{"compound": "indium monophosphide", "system": "complex of a Si-on-In substitution and a Si-on-In substitution", "method": "HSE06", "remark": "shallow levels aren't counted", "only thermodynamically stable charge state [e]": 2}
{"compound": "Ir(HF2)F4", "space_group": "No. 12", "method": "r²SCAN+rVV10", "m_e* at 4° from a [m₀]": 14, "electron effective mass at 4° from the normal to the ab plane [m₀]": 28, "effective mass of electrons along the crystallographic b axis [m₀]": 36}
{"compound": "Al2TeSe4", "space_group": "No. 87", "system": "uniaxial strain ∥ [110]: -2%", "method": "SOGGA", "energy relative to the unstrained structure [meV atom⁻¹]": 1.527, "axial stress under uniaxial loading (tensile positive) [GPa]": -0.972}
{"compound": "P4/mmm TaRu(101) on F-43m GaP(110)", "method": "r²SCAN+rVV10", "remark": "this method failed a lab check: work of separation", "work of separation per unit area [J m⁻²]": 2.78}
{"compound": "alpha-tungsten monoboride", "system": "(112) face", "method": "PBEsol", "γ_surf [J m⁻²]": 2.7}
{"compound": "PmTh2Pd", "space_group": "No. 63", "system": "neutral Pd vacancy, at the Pd-rich extreme", "method": "r²SCAN", "formation energy before geometry optimization [eV]": 2.40, "change in total magnetic moment excluding 4f moments [Bohr magnetons]": 0.0}
{"compound": "a-Si36.36N18.18O45.45 (at.%)", "system": "Ni at an interstitial site, average over sites", "method": "HSE06", "remark": "this method missed its lab check in oxides; a learned potential made the glass; HSE06 spreads holes too much in silica", "vertical charge transition level above the VBM, charge +2 to +1 [eV]": 1.93, "E_CBM − ε_vert(+2→+1) [eV]": 3.53, "vertical charge transition level above the VBM, charge 0 to +1 [eV]": 1.23, "E_CBM − ε_vert(0→+1) [eV]": 4.22}
{"compound": "amorphous Hf75Si25 oxide", "method": "r²SCAN+rVV10", "remark": "a learned potential made the glass", "Cahill minimum lattice thermal conductivity at 300 K [W/mK]": 0.92, "κ_min (Cahill-Pohl, high-T limit) [W/mK]": 1.0, "longitudinal wave velocity [km/s]": 4.87, "shear wave speed [km/s]": 2.58}
{"compound": "Ac2NbVO6", "space_group": "No. 148", "method": "r²SCAN+U", "E_hull [meV atom⁻¹]": 33, "crystallographic density D_x [g/cm^3]": 8.52, "formation energy with SOC [eV/atom]": -3.243}
{"compound": "Ba2Sn", "space_group": "No. 62", "method": "r²SCAN+rVV10", "K_0 [GPa]": 22}
{"compound": "hexagonal LiO (0001)/hexagonal WS2 (0001)", "method": "r²SCAN+rVV10", "work of separation per unit area [J m⁻²]": 0.40, "shortest nearest-neighbor distance across the interface [Å]": 2.81, "potential step due to the interface dipole [eV]": -0.86}
{"compound": "HfSi3C4", "space_group": "No. 115", "method": "GFN1-xTB (tight binding)", "remark": "without LO-TO splitting", "highest Γ-point phonon frequency [cm-1]": 723}
{"compound": "NiMn2S4", "space_group": "No. 227", "method": "r²SCAN", "Ni 3d projected DOS at the Fermi level (states/eV per Ni atom)": 0.85, "Mn 3d projected DOS at the Fermi level (states/eV per Mn atom)": 0.23, "S 3p projected DOS at the Fermi level (states/eV per S atom)": 0.26}
{"compound": "gallium mononitride", "system": "complex of an Al-on-Ga substitution and an In-on-Ga substitution", "method": "r²SCAN", "lowest energy found relative to the nearest-neighbour configuration for defects 4.5 Å apart in charge state 0 [eV]": 0.03}
{"compound": "BiMnO3", "space_group": "Pnma", "system": "at 300 K", "method": "r²SCAN+U", "lattice thermal conductivity κ_L [W/mK]": 2.1, "phonon thermal conductivity of the isotopically pure crystal [W/mK]": 2.1, "phonon thermal conductivity κ_ph in grains of size 100 nm [W/mK]": 1.9, "phonon thermal diffusivity D_ph [mm²/s]": 0.72, "heat capacity at constant volume (C_v) [MJ/(m³ K)]": 2.87, "anharmonic phonon line width in % of frequency (heat-capacity-weighted average)": 5.8}
{"compound": "Sr2NiRuIn4", "space_group": "Amm2", "method": "r²SCAN", "Ru quadrupolar coupling constant C_Q (absolute value) [MHz]": 46.2, "frequency of the uppermost Ru NQR line [MHz]": 13.0}
{"compound": "aluminium nitride", "system": "complex of a C-on-N substitution and a C-on-N substitution", "method": "HSE06", "binding energy of the complex ((C_N–C_N)^+2 from C_N^+1 + C_N^+1, isolated defects minus complex) [eV]": 2.09, "binding energy of the complex ((C_N–C_N)^0 from C_N^0 + C_N^0, isolated defects minus complex) [eV]": 0.60, "binding energy of the complex ((C_N–C_N)^-1 from C_N^-1 + C_N^0, isolated defects minus complex) [eV]": 0.50, "binding energy of the complex ((C_N–C_N)^-2 from C_N^-1 + C_N^-1, isolated defects minus complex) [eV]": -0.57}
{"compound": "La2Ni4AuGe3", "space_group": "No. 115", "method": "r²SCAN", "La 5d projected DOS at the Fermi level (states/eV per La atom)": 0.71, "La 4f projected DOS at the Fermi level (states/eV per La atom)": 0.086, "Ni 3d projected DOS at the Fermi level (states/eV per Ni atom)": 0.74, "Au 5d projected DOS at the Fermi level (states/eV per Au atom)": 0.18, "Ge 4s projected DOS at the Fermi level (states/eV per Ge atom)": 0.045, "Ge 4p projected DOS at the Fermi level (states/eV per Ge atom)": 0.55}
{"compound": "Sc2Rh", "space_group": "I4/mcm", "method": "r²SCAN", "Sc 3d electron count per atom (filled states)": 1.7, "centroid of the occupied Sc 3d PDOS (E_F = 0) [eV]": -1.85, "Rh 4d electron count per atom (filled states)": 8.4, "centroid of the occupied Rh 4d PDOS (E_F = 0) [eV]": -2.96}
{"compound": "Nb3BP", "space_group": "No. 63", "method": "r²SCAN", "mean ε2 over 800–2500 nm (interband only, no Drude term)": 38}
{"compound": "SnHg4S2Te3", "space_group": "Cm", "method": "PBEsol", "lowest optical phonon frequency at Γ (imaginary shown as negative) [cm-1]": -50.24}
{"compound": "beta-gallium sesquiselenide", "method": "r²SCAN", "thermal expansion coefficient along the a axis at 300 K [ppm/°C]": 8.5, "b-axis CTE at 300 K [ppm/°C]": 10.8, "axial thermal expansivity α_c at 300 K [ppm/°C]": 10.1, "experiment": "linear thermal expansion coefficient 8.9 10⁻⁶/K (monoclinic)"}
{"compound": "NaAuH2", "space_group": "No. 166", "method": "r²SCAN", "average volume per atom [A^3/atom]": 14}
{"compound": "single-layer MoSi2N4 supported on NiTe2", "method": "r²SCAN+rVV10", "unrelaxed separation energy per unit area [J m⁻²]": 0.286, "interfacial spacing [Å]": 3.56, "contact work function [eV]": 4.67, "shift of the vacuum level caused by the 2D overlayer [eV]": -0.219}